First-principles data

Within r²SCAN+rVV10, FeAl3Si2(001) [Pbcn] on LaCuOS(001) [P4/nmm], coincidence cell 2 (remark: this method failed a lab check: work of separation) is found to have an ideal work of separation (W_sep) of 2.44 J/m².
Within r2SCAN meta-GGA, ScHfCuZn (No. 216) is found to have a magnetization of 0.14 T and a spin polarization of the density of states at the Fermi level of 36 %.
HfPt5Zn4 (No. 123) was studied in r2SCAN meta-GGA, where its closest Pt–Zn contact distance equals 2.64 Å and its closest Hf–Pt contact distance equals 2.84 Å.
Within r²SCAN+U+rVV10, LiCuMnCl4 (No. 74) is found to have a magnetization M of 0.00 μ_B/atom.
Within r2SCAN meta-GGA, UHfN2 (R-3m) is found to have a magnetization of 0.47 T and a spin polarization of the density of states at the Fermi level of 8 %.
Tl3YNp2Se6 (No. 12) was studied in r²SCAN+rVV10, where its effective mass of electrons equals 0.53 m_e.
Sr2SbCl (No. 141) was studied in r²SCAN+rVV10, where its zz component of the Sr electric-field-gradient tensor in its principal axis system equals -9.75 ×10²¹ V/m², its asymmetry parameter η of the Sr EFG tensor equals 0.77, its absolute value of the nuclear quadrupole coupling constant of strontium equals 71.9 MHz, its Sr NQR frequency ν_NQR (highest line) equals 11.4 MHz, its zz component of the Sb electric-field-gradient tensor in its principal axis system equals -2.21 ×10²¹ V/m² and its asymmetry parameter η of the Sb EFG tensor equals 0.00.
Within r²SCAN+rVV10, P4/mbm Mo3B2(100) on R-3 CaSnF6(01-12) (remark: this method failed a lab check: work of separation) is found to have an ideal work of separation (W_sep) of 1.23 J/m².
Within r2SCAN meta-GGA, NdCo2AsN (No. 63) (remark: 4f levels left out) is found to have a calculated electronic band gap of 0.00 eV.
CaAl2SiN4 (No. 31) was studied in r2SCAN meta-GGA (remark: signs depend on the cell's orientation), where its electronic contribution to the electro-optic coefficient r51 equals -0.41 pm/V and its electronic contribution to the electro-optic coefficient r13 equals -0.40 pm/V.
Within HSE06 hybrid DFT, ZrB12 (No. 225) (+2% isotropic strain within the (001) plane) is found to have a calculated electronic band gap of 0.00 eV. Experimentally, unstrained ZrB12 (Fm-3m) has a band gap of 0 eV (a metal, no gap).
La2MgCu (No. 123) was studied in r2SCAN meta-GGA, where its zz component of the La electric-field-gradient tensor in its principal axis system equals 3.22 ×10²¹ V/m², its asymmetry parameter η of the La EFG tensor equals 0.00, its absolute value of the nuclear quadrupole coupling constant of lanthanum equals 16.0 MHz, its La NQR frequency ν_NQR (highest line) equals 3.43 MHz, its zz component of the Mg electric-field-gradient tensor in its principal axis system equals 0.13 ×10²¹ V/m² and its asymmetry parameter η of the Mg EFG tensor equals 0.00.
InCrTe2 (P-3m1) was studied in r²SCAN+rVV10, where its In-5s N(EF) per eV per In atom equals 0.10, its In-5p N(EF) per eV per In atom equals 0.18, its Cr-3d N(EF) per eV per Cr atom equals 0.45, its Te-5s N(EF) per eV per Te atom equals 0.026 and its Te-5p N(EF) per eV per Te atom equals 0.23.
BaLaTe4 (No. 12) was studied in r²SCAN+rVV10, where its average on-site force constant of Ba equals 58 N/m, its average on-site force constant of La equals 93 N/m and its average on-site force constant of Te equals 64 N/m.
Within HSEsol, Zn2Ga2S5 (No. 1) is found to have an average volume per atom of 20.4 Å3/atom.
Within r²SCAN with spin–orbit coupling, Sr2HfTe4 (No. 55) is found to have a valence-band spin-splitting energy of 0.00 meV, a k-linear spin-splitting coefficient of the valence band of 0.00 eV Å, a spin-orbit-induced spin splitting in the conduction band of 0.00 meV and a conduction-band spin-splitting constant α of 0.00 eV Å.
Within r2SCAN meta-GGA, ZnVO3F (No. 11) is found to have a closest V–O contact distance of 1.62 Å, a closest Zn–O contact distance of 1.97 Å and a closest Zn–F contact distance of 2.07 Å.
Within r2SCAN meta-GGA, ScCu2Al2 (I4/mmm) is found to have an imaginary part of the interband dielectric function at 0.5 eV of 59, an imaginary part of the interband dielectric function at 0.75 eV of 45, an imaginary part of the interband dielectric function at 1 eV of 27, an imaginary part of the interband dielectric function at 1.25 eV of 15, an imaginary part of the interband dielectric function at 1.5 eV of 9.8 and an imaginary part of the interband dielectric function at 2 eV of 7.6.
Within r²SCAN+rVV10, glassy Si0.5K0.3B0.13Na0.07Ox (remark: a learned potential made the glass; the cells have voids) is found to have a longitudinal wave velocity of 4.59 km/s and a shear sound velocity of 2.58 km/s.
Within HSE06 hybrid DFT, scheelite SrWO4 (No. 88) (+3% strain along [110], no Poisson relaxation) is found to have a calculated electronic band gap of 6.06 eV.
R-3m Sr3P2O8(0001) on Fm-3m Na2Se(111) was studied in r²SCAN+rVV10, where its ideal work of separation (W_sep) equals 0.635 J/m², its minimum distance across the interface d_min equals 2.25 Å and its interfacial dipole shift equals -1.80 eV.
orthorhombic RuTe2 was studied in r²SCAN with spin–orbit coupling (remark: The undoped crystal's own electrons and holes change the coefficient by 10 μV/K or more up to 10¹⁸ per cm³ at 600 K and up to 10¹⁹ at 900 K, and the second set's often at heavier doping and lower temperature too. Those values hang on the gap, and on giving electrons and holes the same relaxation time. r2SCAN usually makes a gap too narrow. HSE06 gives these bands a gap of 0.97 eV), where its undoped conductivity σ along lattice vector a divided by scattering time τ at 300 K equals 0.00032 ×10¹⁸ per Ω m s, its undoped conductivity σ along lattice vector a divided by scattering time τ at 600 K equals 0.083 ×10¹⁸ per Ω m s, its undoped conductivity σ along lattice vector a divided by scattering time τ at 900 K equals 0.71 ×10¹⁸ per Ω m s, its conductivity-to-relaxation-time ratio (undoped, b direction, 300 K) equals 0.00020 ×10¹⁸ per Ω m s, its conductivity-to-relaxation-time ratio (undoped, b direction, 600 K) equals 0.055 ×10¹⁸ per Ω m s and its conductivity-to-relaxation-time ratio (undoped, b direction, 900 K) equals 0.51 ×10¹⁸ per Ω m s.
In2S (No. 157) was studied in r²SCAN+rVV10, where its average volume per atom equals 24.7 Å3/atom.
La6Mg23 (Fm-3m) was studied in r2SCAN meta-GGA, where its La-5d N(EF) per eV per La atom equals 1.82 and its La-4f N(EF) per eV per La atom equals 0.12.
Within r2SCAN meta-GGA, Nb3Mn (No. 225) is found to have an unscreened Drude plasma energy of 5.19 eV, a lowest plasmon energy of 10.94 eV, a localised surface plasmon Q factor (−ε1/ε2) for 633 nm light of 0.33, a fraction of incident sunlight absorbed by an opaque specimen of 32 %, a visible transmittance T_vis at a film thickness of 10 nm of 14 % and a mean imaginary part of the interband dielectric function from 800 to 2500 nm of 64.
Within r²SCAN+rVV10, CsGa3S5 (No. 14) is found to have an energy above the hull (EAH) of 0.0 meV/atom, a cohesive energy of the solid of 3.86 eV per atom and a volumetric mass density of 3.57 g/cm^3.
Within r2SCAN meta-GGA, ScRuRhGa (F-43m) is found to have an absorption cross section per particle volume (C_abs/V) for a small sphere immersed in water, 400 to 700 nm of 14 μm²/μm³ and an absorption cross section per particle volume (C_abs/V) for a small sphere immersed in water, 700 to 1350 nm of 7.4 μm²/μm³.
Within r2SCAN meta-GGA, NbSbO4 (No. 52) is found to have an energy offset between the first and second valence bands of 0.00 eV.
Hf2NbGeO8 (No. 65) was studied in r2SCAN meta-GGA, where its average volume per atom equals 11.6 Å3/atom.
C16H12Cl2HgN4O2 (No. 2) was studied in r²SCAN+rVV10, where its average net Bader charge per Hg atom equals 0.92 e, its average net Bader charge per C atom equals 0.37 e, its average net Bader charge per O atom equals -1.24 e, its average net Bader charge per N atom equals -1.32 e, its average net Bader charge per H atom equals 0.16 e and its average net Bader charge per Cl atom equals -0.49 e.
Ba2AgGe (No. 11) was studied in r2SCAN meta-GGA, where its density of electronic states at εF equals 0.69 per eV per atom.
Within r2SCAN meta-GGA, the (001) AgSc(SO4)2 surface (No. 12) (terminated by half a plane of Ag over O) is found to have an energy of the lowest unoccupied surface state below the CBM of 0.31 eV and a mean tensile surface stress (τ11 + τ22)/2 of -0.1 N/m.